compound	space group	case	functional	remark	result
Ca2Ge(PO4)2·2H2O	P-1	-	DFT-r2SCAN	-	effective mass of electrons 1.90 m₀
C19H11Br2NO	P-1	-	r2SCAN + SOC	-	valence-band spin-splitting energy 0.00 meV; coefficient α of the SOC-induced valence-band spin splitting 0.00 eV Å; SOC-induced conduction-band spin splitting 0.00 meV; conduction-band spin-splitting coefficient α 0.00 eV Å
Na3TaSe4	I-42m	-	DFT (LDA)	-	G_VRH 3.22 GPa; isotropic Young's modulus in the Voigt–Reuss–Hill (VRH) scheme 9.26 GPa; C11 30.59 GPa; C12 21.94 GPa; C13 21.56 GPa
K4PdP2S8	P-1	-	r2SCAN+rVV10	-	second-order elastic constant C44 11.9 GPa; second-order elastic constant C55 7.5 GPa; second-order elastic constant C66 8.6 GPa; second-order elastic constant C14 -0.5 GPa; second-order elastic constant C15 -1.4 GPa; second-order elastic constant C16 -0.1 GPa
PuTiO5	C2/m	-	DFT-r2SCAN	-	effective mass of electrons 19.00 m₀
Y4MgRuZn2	R-3m	-	DFT-r2SCAN	-	mean atoms-in-molecules (AIM) charge on Y 1.39 e; mean atoms-in-molecules (AIM) charge on Mg 0.39 e; mean atoms-in-molecules (AIM) charge on Ru -2.38 e; mean atoms-in-molecules (AIM) charge on Zn -1.80 e
Sc5HfN4	-	(100) thin film, film thickness ~13 Å, plane indexed on the ordered lattice, Bi replacing the outermost Sc atoms	v2-sregTM	-	density of states within about 0.2 eV of the Fermi energy 0.217 states/eV per atom
Nb2TeS3	Pm	-	r2SCAN+rVV10	-	shear elastic modulus 27.4 GPa; Young modulus 67.7 GPa; lateral contraction ratio ν 0.23; density ρ 5.19 g/cc; modulus of hydrostatic compression 32.2 GPa; A^U 4.3
TlGeI3	Pnma	-	r2SCAN+rVV10	-	density of states effective mass for electrons 0.63 m₀; electron effective density of states (Nc) at 300 K 1.2e+19 cm^-3; CB1–CB2 separation 0.00 eV; hole effective mass m_h* 0.96 m₀; hole DOS effective mass 1.3 m₀; effective valence band density of states (300 K) 3.9e+19 cm^-3
SbP5O15	P21/m	-	r2SCAN+rVV10	-	a-axis hole effective mass 29 m₀
C20H44Li2N4 (10-1) surface	P-1	H (out of C2H3) termination above H, H, CH, H, H, C2H2 (out of C2H3) and H	r2SCAN+rVV10	-	surface energy γ 0.10 J m⁻²
MgPt2Ga	P4/mmm	-	DFT-HSE06	-	C33 240.8 GPa; C44 73.03 GPa; ν_VRH 0.307; polycrystalline longitudinal sound velocity 4.466 km/s; shear sound speed (polycrystalline) 2.357 km/s; Debye temperature from elastic constants 318.7 K
C10H11Br2CuNO5S	P-1	-	r2SCAN+rVV10	-	onset of opposite-spin states below the top of the valence band 0.06 eV; energy separation between the spin-up and spin-down conduction band minima 1.03 eV
Ba3Sc2O5Br2	I4/mmm	-	r2SCAN+rVV10	-	NN Sc–O separation 1.96 Å; NN Ba–O separation 2.69 Å; NN Sc–Br separation 3.22 Å
C9H12BrNO3S	P-1	-	r2SCAN+rVV10	-	energy above the convex hull 305 meV atom⁻¹; atomization energy per atom 4.48 eV per atom; density ρ 1.92 g/cc
Sn4SeS3	Pm	n-type conduction	HSE06 + SOC	-	thermoelectric power at 900 K and a carrier density of 1e+18 cm⁻³ -558 μV K⁻¹; thermoelectric power at 900 K and a carrier density of 1e+19 cm⁻³ -376 μV K⁻¹; thermoelectric power at 900 K and a carrier density of 1e+20 cm⁻³ -209 μV K⁻¹; thermoelectric power at 900 K and a carrier density of 1e+21 cm⁻³ -108 μV K⁻¹
Ca3Pd2In3	P-62m	-	DFT-r2SCAN	-	electron occupation of the 4d subshell per palladium atom 9.6; centroid of the occupied Pd 4d PDOS (E_F = 0) -2.84 eV; electron occupation of the 5s subshell per indium atom 1.4; centroid of the occupied In 5s PDOS (E_F = 0) -5.28 eV; electron occupation of the 5p subshell per indium atom 2.4; centroid of the occupied In 5p PDOS (E_F = 0) -1.91 eV
PbPtO3	Cmcm	using the BaPtO3 cell parameters	GLLB-SC	-	calculated band gap E_g 0.55 eV
SrTe3O8	P42/m	n-type conduction	r2SCAN + SOC	-	peak τ-scaled power factor σS²/τ at 300 K 11 ×10¹⁰ W/(m K² s); peak τ-scaled power factor σS²/τ at 600 K 33 ×10¹⁰ W/(m K² s); peak τ-scaled power factor σS²/τ at 900 K 54 ×10¹⁰ W/(m K² s)
BaZr4(AsO4)6	R-3	-	DFT-r2SCAN	-	wavenumber ν̃ of the most intense IR line 799 cm-1; band strength A of the most intense IR absorption 9173 km/mol; sum of infrared (IR) band intensities 35064 km/mol; highest polar LO phonon frequency 1027 cm-1
Mn3Sn5Br16	Cm	-	r2SCAN+U+rVV10	-	mean atoms-in-molecules (AIM) charge on Mn 1.36 e; mean atoms-in-molecules (AIM) charge on Sn 1.19 e; mean atoms-in-molecules (AIM) charge on Br -0.63 e
CaMg2Bi2	P-3m1	Fe-on-Mg substitution, at the allowed chemical potentials that minimize its formation energy	r2SCAN+rVV10 with HSE06 band edges	-	formation energy at the VBM for charge state +1 1.35 eV; formation energy at the VBM for charge state 0 1.35 eV; formation energy at the VBM for charge state -1 1.94 eV
ZrNiSi	Pnma	n-type conduction	r2SCAN + SOC	The undoped crystal's own electrons and holes change the coefficient by 10 μV/K or more up to 10²¹ per cm³ at 300 K, up to 10²¹ at 600 K and up to 10²¹ at 900 K, and the second set's often at heavier doping and lower temperature too. Those values hang on the overlap, and on giving electrons and holes the same relaxation time. HSE06 gives these bands no gap	peak τ-scaled power factor σS²/τ at 300 K 17 ×10¹⁰ W/(m K² s); peak τ-scaled power factor σS²/τ at 600 K 33 ×10¹⁰ W/(m K² s); peak τ-scaled power factor σS²/τ at 900 K 34 ×10¹⁰ W/(m K² s)
Ca4Au3Al	Pmm2	-	DFT-r2SCAN	metallic, and in good metals electrons carry most of the heat	Pugh's ductility index (B/G) 2.56; longitudinal speed of sound 3.37 km/s; transverse sound velocity 1.71 km/s; mean sound velocity v_m 1.91 km/s; Debye temperature θ_D 193 K; κ_min 0.43 W m-1 K-1